First-principles data

Formula & Symmetry & Method & Result & experiment \\
\hline
W7Mo & R-3m & r2SCAN & unscreened Drude plasma frequency ħω_p 7.15 eV; energy of the lowest plasmon mode 10.40 eV; total solar absorptance of an opaque surface 38 %; luminous transmittance T$_{lum}$ for a 10 nm thin film 16 %; hyperbolic bandwidth 0.00 eV; absorptive part ε$_{2}$ of the interband dielectric function averaged from 800 to 2500 nm 21 & - \\
Ru$_{2}$Ta$_{6}$Ti & C2/m & r2SCAN & unscreened Drude plasma frequency ħω_p 4.88 eV; lowest bare plasma energy over all polarisations 4.16 eV; energy of the lowest plasmon mode 15.54 eV; total solar absorptance of an opaque surface 37 %; luminous transmittance T$_{lum}$ for a 10 nm thin film 14 %; hyperbolic bandwidth 0.00 eV & - \\
Ag$_{3}$In & Pmmn & r2SCAN & unscreened Drude plasma frequency ħω_p 8.05 eV; lowest bare plasma energy over all polarisations 7.78 eV; localized surface plasmon resonance quality factor −ε$_{1}$/ε$_{2}$ at 633 nm 2.6; total solar absorptance of an opaque surface 19 %; luminous transmittance T$_{lum}$ for a 10 nm thin film 45 %; hyperbolic bandwidth 0.00 eV & - \\
CrZnAl2 & I4/mmm & r2SCAN & unscreened Drude plasma frequency ħω_p 3.77 eV; energy of the lowest plasmon mode 15.86 eV; total solar absorptance of an opaque surface 44 %; luminous transmittance T$_{lum}$ for a 10 nm thin film 14 %; absorptive part ε$_{2}$ of the interband dielectric function averaged from 800 to 2500 nm 30 & - \\
AgBa$_{2}$Ge$_{3}$Zn$_{4}$ & P-4m2 & r2SCAN & unscreened Drude plasma frequency ħω_p 3.24 eV; lowest bare plasma energy over all polarisations 2.60 eV; energy of the lowest plasmon mode 11.68 eV; total solar absorptance of an opaque surface 46 %; luminous transmittance T$_{lum}$ for a 10 nm thin film 19 %; hyperbolic bandwidth 0.02 eV & - \\
Ag$_{4}$Au$_{4}$Sb & I4/mmm & r2SCAN & unscreened Drude plasma frequency ħω_p 5.98 eV; localized surface plasmon resonance quality factor −ε$_{1}$/ε$_{2}$ at 633 nm 0.94; total solar absorptance of an opaque surface 28 %; luminous transmittance T$_{lum}$ for a 10 nm thin film 28 %; hyperbolic bandwidth 0.00 eV; absorptive part ε$_{2}$ of the interband dielectric function averaged from 800 to 2500 nm 45 & - \\
Ta$_{15}$W & Pm-3m & r2SCAN & unscreened Drude plasma frequency ħω_p 7.96 eV; energy of the lowest plasmon mode 22.12 eV; localized surface plasmon resonance quality factor −ε$_{1}$/ε$_{2}$ at 633 nm 0.42; total solar absorptance of an opaque surface 33 %; luminous transmittance T$_{lum}$ for a 10 nm thin film 42 %; absorptive part ε$_{2}$ of the interband dielectric function averaged from 800 to 2500 nm 8.4 & - \\
Al$_{5}$Se$_{8}$ & F-43m & r2SCAN & unscreened Drude plasma frequency ħω_p 2.00 eV; energy of the lowest plasmon mode 18.73 eV; total solar absorptance of an opaque surface 78 %; luminous transmittance T$_{lum}$ for a 10 nm thin film 91 %; absorptive part ε$_{2}$ of the interband dielectric function averaged from 800 to 2500 nm 3.9 & - \\
La4RhIrSe2 & P2/m & r2SCAN+rVV10 & unscreened Drude plasma frequency ħω_p 3.56 eV; lowest bare plasma energy over all polarisations 3.47 eV; energy of the lowest plasmon mode 11.05 eV; total solar absorptance of an opaque surface 62 %; luminous transmittance T$_{lum}$ for a 10 nm thin film 39 %; hyperbolic bandwidth 0.00 eV & - \\
CoGa$_{4}$Zn & Ibam & r2SCAN & unscreened Drude plasma frequency ħω_p 3.62 eV; lowest bare plasma energy over all polarisations 3.27 eV; energy of the lowest plasmon mode 14.26 eV; total solar absorptance of an opaque surface 40 %; luminous transmittance T$_{lum}$ for a 10 nm thin film 18 %; hyperbolic bandwidth 0.00 eV & - \\
AlPtSr & Pnma & r2SCAN & unscreened Drude plasma frequency ħω_p 3.78 eV; lowest bare plasma energy over all polarisations 3.20 eV; energy of the lowest plasmon mode 12.35 eV; localized surface plasmon resonance quality factor −ε$_{1}$/ε$_{2}$ at 633 nm 0.25; total solar absorptance of an opaque surface 40 %; luminous transmittance T$_{lum}$ for a 10 nm thin film 32 % & - \\
La$_{4}$Sb$_{2}$Te & I-42d & r2SCAN+rVV10 & unscreened Drude plasma frequency ħω_p 1.86 eV; energy of the lowest plasmon mode 13.81 eV; total solar absorptance of an opaque surface 53 %; luminous transmittance T$_{lum}$ for a 10 nm thin film 58 %; hyperbolic bandwidth 0.00 eV; absorptive part ε$_{2}$ of the interband dielectric function averaged from 800 to 2500 nm 31 & - \\
LaPt$_{2}$Zn & R-3m & r2SCAN & unscreened Drude plasma frequency ħω_p 4.57 eV; lowest bare plasma energy over all polarisations 3.34 eV; energy of the lowest plasmon mode 11.89 eV; localized surface plasmon resonance quality factor −ε$_{1}$/ε$_{2}$ at 633 nm 0.10; total solar absorptance of an opaque surface 41 %; luminous transmittance T$_{lum}$ for a 10 nm thin film 25 % & - \\
Ag$_{2}$LaPd & Cmcm & r2SCAN & unscreened Drude plasma frequency ħω_p 3.66 eV; lowest bare plasma energy over all polarisations 2.38 eV; localized surface plasmon resonance quality factor −ε$_{1}$/ε$_{2}$ at 633 nm 0.29; total solar absorptance of an opaque surface 43 %; luminous transmittance T$_{lum}$ for a 10 nm thin film 35 %; absorptive part ε$_{2}$ of the interband dielectric function averaged from 800 to 2500 nm 32 & - \\
AuScTe$_{2}$ & Amm2 & r2SCAN+rVV10 & unscreened Drude plasma frequency ħω_p 4.89 eV; lowest bare plasma energy over all polarisations 0.39 eV; energy of the lowest plasmon mode 16.08 eV; total solar absorptance of an opaque surface 49 %; luminous transmittance T$_{lum}$ for a 10 nm thin film 30 %; hyperbolic bandwidth 0.86 eV & - \\
Ba$_{3}$Ge$_{2}$Sb$_{2}$ & Immm & r2SCAN+rVV10 & unscreened Drude plasma frequency ħω_p 2.72 eV; lowest bare plasma energy over all polarisations 1.68 eV; energy of the lowest plasmon mode 10.32 eV; total solar absorptance of an opaque surface 59 %; luminous transmittance T$_{lum}$ for a 10 nm thin film 44 %; hyperbolic bandwidth 0.12 eV & - \\
Y3Ni4Ga4 & Immm & r2SCAN & unscreened Drude plasma frequency ħω_p 4.48 eV; lowest bare plasma energy over all polarisations 3.59 eV; energy of the lowest plasmon mode 13.93 eV; localized surface plasmon resonance quality factor −ε$_{1}$/ε$_{2}$ at 633 nm 0.60; total solar absorptance of an opaque surface 34 %; luminous transmittance T$_{lum}$ for a 10 nm thin film 33 % & - \\
Sr2Pd15Bi2 & R-3m & r2SCAN & unscreened Drude plasma frequency ħω_p 2.21 eV; lowest bare plasma energy over all polarisations 2.16 eV; localized surface plasmon resonance quality factor −ε$_{1}$/ε$_{2}$ at 633 nm 0.31; total solar absorptance of an opaque surface 36 %; luminous transmittance T$_{lum}$ for a 10 nm thin film 23 %; hyperbolic bandwidth 0.00 eV & - \\
FeRu$_{3}$Si$_{2}$ & P4/mmm & r2SCAN & unscreened Drude plasma frequency ħω_p 5.02 eV; lowest bare plasma energy over all polarisations 2.00 eV; total solar absorptance of an opaque surface 45 %; luminous transmittance T$_{lum}$ for a 10 nm thin film 21 %; hyperbolic bandwidth 0.40 eV; absorptive part ε$_{2}$ of the interband dielectric function averaged from 800 to 2500 nm 16 & - \\
B$_{6}$La & Pm-3m & r2SCAN & unscreened Drude plasma frequency ħω_p 5.54 eV; energy of the lowest plasmon mode 1.77 eV; width of the transparency window above the plasmon 0.22 eV; total solar absorptance of an opaque surface 45 %; luminous transmittance T$_{lum}$ for a 10 nm thin film 66 %; absorptive part ε$_{2}$ of the interband dielectric function averaged from 800 to 2500 nm 1.1 & plasma energy = 4.3 eV \\
Mg2ZrCu & P4mm & r2SCAN & unscreened Drude plasma frequency ħω_p 5.18 eV; lowest bare plasma energy over all polarisations 4.27 eV; energy of the lowest plasmon mode 13.17 eV; total solar absorptance of an opaque surface 40 %; luminous transmittance T$_{lum}$ for a 10 nm thin film 23 %; hyperbolic bandwidth 0.00 eV & - \\
Rh$_{7}$Si$_{2}$Sr$_{3}$ & R-3m & r2SCAN & unscreened Drude plasma frequency ħω_p 2.89 eV; lowest bare plasma energy over all polarisations 2.77 eV; energy of the lowest plasmon mode 10.91 eV; localized surface plasmon resonance quality factor −ε$_{1}$/ε$_{2}$ at 633 nm 0.55; total solar absorptance of an opaque surface 37 %; luminous transmittance T$_{lum}$ for a 10 nm thin film 30 % & - \\
Au$_{3}$Pd$_{2}$Ti$_{2}$ & C2/m & r2SCAN & unscreened Drude plasma frequency ħω_p 2.54 eV; lowest bare plasma energy over all polarisations 2.00 eV; energy of the lowest plasmon mode 11.02 eV; total solar absorptance of an opaque surface 45 %; luminous transmittance T$_{lum}$ for a 10 nm thin film 18 %; hyperbolic bandwidth 0.00 eV & - \\
Pd$_{3}$Pt$_{4}$Zr$_{2}$ & C2/m & r2SCAN & unscreened Drude plasma frequency ħω_p 3.25 eV; lowest bare plasma energy over all polarisations 2.90 eV; energy of the lowest plasmon mode 21.22 eV; total solar absorptance of an opaque surface 42 %; luminous transmittance T$_{lum}$ for a 10 nm thin film 18 %; hyperbolic bandwidth 0.00 eV & - \\